ClHHfO (Pmm2, #25)
functional: DFT (PBE)
unit cell volume (Z = 1): 58.04 Å³

GdLaSi4 (I-4m2)
functional: DFT (PBEsol)
unit cell volume: 239.8 Å³
number of atoms in the cell: 12

Co9NbTiV (P4mm, #99)
functional: DFT (PBE)
unit cell volume (12 atoms): 136.7 Å³

MgSc2Te4 (C2/m)
functional: rev-vdW-DF2
unit cell volume: 400.8 Å³
number of formula units Z: 2

Fe3LiMn3P4 (P-6m2, #187)
functional: DFT (PBE)
unit cell volume: 129.8 Å³
number of formula units Z: 1

BiLuO4 (C2/c, #15)
functional: DFT (PBEsol)
unit cell volume (24 atoms): 302.9 Å³

C2SiTi (R3m, #160)
functional: DFT (r2SCAN)
unit cell volume (hexagonal axes): 281.0 Å³
number of formula units Z: 6

Fe6Mn (C2/m, #12)
functional: MEAM (force field)
unit cell volume (14 atoms): 166.1 Å³
volume per atom: 11.86 Å³

CuPtW (P4/nmm, #129)
functional: r2SCAN-L
unit cell volume (Z = 2): 86.91 Å³

GaHf2Ni (P4/mmm, #123)
functional: hybrid DFT (HSE06)
unit cell volume (Z = 1): 68.11 Å³

zincblende GaP (F-43m, #216)
functional: TPSS
unit cell volume: 164.8 Å³
number of formula units Z: 4

AlCaGaNi2 (F222, #22)
functional: DFT (PBEsol)
unit cell volume (Z = 4): 323.9 Å³

F6NaRh (R-3, #148)
functional: mBEEF
unit cell volume (hexagonal axes): 331.1 Å³
number of atoms in the cell: 24

CoNi3Si8 (C2/m, #12)
functional: PET-OMat-S (machine-learned potential)
unit cell volume: 314.5 Å³
number of formula units Z: 2

Zr2VC (P63/mmc)
functional: DFT (r2SCAN)
unit cell volume (Z = 2): 133.6 Å³

Ga3Mo (Pm-3m, #221)
functional: AM05
unit cell volume: 59.81 Å³
number of formula units Z: 1
volume per atom: 14.95 Å³

alpha-CV2
functional: RPBE
unit cell volume: 133.4 Å³
number of atoms in the cell: 12

KPuTe3Zn (Cmcm, #63)
functional: r2SCAN+rVV10
unit cell volume (Z = 4): 801.1 Å³

PdTa (P4/nmm, #129)
functional: MACE-MPA-0 (machine-learned potential)
unit cell volume (4 atoms): 66.16 Å³

CdHg6S7 (R3m)
functional: hybrid DFT (HSE06)
unit cell volume (hexagonal axes): 1087 Å³
number of formula units Z: 3

IrO4Os (I41md, #109)
functional: DFT (r2SCAN)
unit cell volume (Z = 4): 255.4 Å³

In4NbRh6Ti (Cmmm, #65)
functional: SevenNet-l3i5 (machine-learned potential)
unit cell volume: 402.8 Å³
number of atoms in the cell: 24
volume per atom: 16.78 Å³

AuCu3-type Pd3Y
functional: DFT (LDA)
unit cell volume (4 atoms): 64.76 Å³
volume per atom: 16.19 Å³

CoMn (Pm-3m, #221)
functional: r2SCAN+rVV10
unit cell volume: 22.70 Å³
number of formula units Z: 1